HgPbSrO₂ICl (#8)
functional: r²SCAN
cell volume (14 atoms): 348.3 Å³

wurtzite CdSe (#186)
functional: rSCAN
cell volume: 115.8 Å³
number of formula units Z: 2

HfRbCsCl₄Br₂ (#119)
functional: SevenNet-l3i5 (machine-learned potential)
unit cell volume: 630.2 Å³
number of formula units Z: 2

Sn₃CaO₄ (#190)
functional: MACE-MPA-0 (machine-learned potential)
volume of the conventional unit cell: 291.2 Å³
number of formula units Z: 2

LiSr24Ca7O32 (R3m)
functional: r²SCAN
unit-cell volume (hexagonal axes): 3153 Å³
number of formula units Z: 3

rhombohedral double perovskite BiBa₂SbO₆
functional: r²SCAN
volume of the unit cell (hexagonal axes): 472.5 Å³
number of formula units Z: 3
volume per atom: 15.75 Å³

BaMg (Cmcm)
functional: r²SCAN+SOC
remark: doubtful: it relaxed to a cell whose proportions differ from the given one's by over 8%
cell volume V: 356.3 Å³
number of formula units Z: 4
volume per atom: 44.54 Å³

MoB-type WB
functional: vdW-DF3-opt2
volume of the unit cell: 166.1 Å³
number of formula units Z: 8
volume per atom: 10.38 Å³

HgAlGaSe2 (C2/m)
functional: GGA-PBEsol
unit cell volume: 530.2 Å³
number of atoms in the cell: 20

NiZnLa₂O₆ (#12)
functional: r²SCAN+U
conventional cell volume (20 atoms): 230.0 Å³

NbTaB₂ (#38)
functional: GGA-PBEsol
unit-cell volume: 89.15 Å³
number of formula units Z: 2

Ga₆P₂As₃Sb (#8)
functional: GGA-PBEsol
cell volume (Z = 2): 543.1 Å³
volume per atom: 22.63 Å³

TiGe (#198)
functional: BEEF-vdW
cell volume: 132.3 Å³
number of formula units Z: 4

YMg3Si2 (P6/mmm)
functional: GGA-PBEsol
cell volume V (6 atoms): 121.4 Å³

MoPt6Ni5 (Immm)
functional: EAM (force field)
volume of the unit cell (24 atoms): 314.5 Å³

Y2CoPtC (P4/mmm)
functional: GGA-PBEsol
unit cell volume (5 atoms): 85.36 Å³
volume per atom: 17.07 Å³

La6InPb2 (P-62m)
functional: r²SCAN+SOC
volume of the unit cell: 309.5 Å³
number of atoms in the cell: 9

Mg2CuAgAl2 (C2/m)
functional: optB86b-vdW
conventional cell volume (12 atoms): 203.1 Å³
volume per atom: 16.92 Å³

C₁₄H₁₂F₄I₂N₂ (#14)
functional: DFT-LDA
unit cell volume (Z = 2): 735.4 Å³
volume per atom: 10.82 Å³

Sc₅GeTe₄ (#12)
functional: r²SCAN
cell volume V (20 atoms): 494.0 Å³

SnZrBa₂O₆ (#225)
functional: rigid-ion Morse (force field)
unit cell volume: 575.8 Å³
number of atoms in the cell: 40
volume per atom: 14.40 Å³

Ag₂CeLaO₂Se₂ (#99)
functional: r²SCAN
unit-cell volume (8 atoms): 158.9 Å³

SnMo₃Se₈ (#187)
functional: rev-vdW-DF2
cell volume: 260.0 Å³
number of formula units Z: 1

ZnMgGd (#189)
functional: GGA-PBE
conventional cell volume: 210.2 Å³
number of atoms in the cell: 9

CdSrSb (#12)
functional: r²SCAN+rVV10
volume of the unit cell: 385.8 Å³
number of atoms in the cell: 12

IrRbTeO₆ (#149)
functional: r²SCAN
unit cell volume (Z = 1): 150.7 Å³

GaSe (#58)
functional: HSE
unit cell volume: 212.9 Å³
number of atoms in the cell: 8

HgRa₂SeO₆ (#225)
functional: HSE
unit cell volume: 581.9 Å³
number of formula units Z: 4

RuSb (Pnma)
functional: r²SCAN
cell volume V: 148.0 Å³
number of formula units Z: 4

smithsonite (ZnCO₃)
functional: revPBE
volume of the unit cell (hexagonal axes, 30 atoms): 302.6 Å³

SiSe₂O₆ (#205)
functional: r²SCAN
conventional cell volume (Z = 4): 437.8 Å³

Ga₂Sc₄O (#139)
functional: r²SCAN
volume of the unit cell (14 atoms): 258.6 Å³
volume per atom: 18.47 Å³